Compound & Symmetry & Functional & Result \\
\hline
Sc2Ba2AsP & Imma, #74 & DFT-r2SCAN & volume of the unit cell 794.8 Å³; number of formula units Z 4; volume per atom 33.12 Å³ \\
BaCO3 & Pnma, #62 & MACE-MPA-0+D3(BJ) (machine-learned potential) & volume of the unit cell 310.7 Å³; number of formula units Z 4 \\
zinc-blende CdSe & F-43m, #216 & HSE06+D3 & volume of the unit cell 221.7 Å³; number of formula units Z 4 \\
NbTe2 & P6_3/mmc, #194 & r2SCAN+D3(BJ) & volume of the unit cell 318.2 Å³; number of formula units Z 4 \\
fergusonite-type TaNdO4 & - & DFT-PBE & volume of the unit cell 326.4 Å³; number of formula units Z 4 \\
MgSc2Te4 & C2/m & r2SCAN+rVV10 & volume of the unit cell 403.5 Å³; number of formula units Z 2 \\
Ca5STe4 & I-4m2, #119 & DFT-PBEsol & volume of the unit cell 736.4 Å³; number of formula units Z 2 \\
Ge2Te3 & C2, #5 & DFT-r2SCAN & volume of the unit cell (20 atoms) 719.6 Å³; volume per atom 35.98 Å³ \\